Calculated properties

Crystal  Space group  System  Theory  Result
Ag2Mg9Ca  #141  -  r2SCAN  Ca 3d PDOS at EF (states/eV/Ca atom) 0.95; Ag 4d PDOS at EF (states/eV/Ag atom) 0.024
Y5Ru2O12  C2/m  neutral O vacancy, site 4i at -0.0 0 0.31, O-rich  r2SCAN  ΔEf 3.68 eV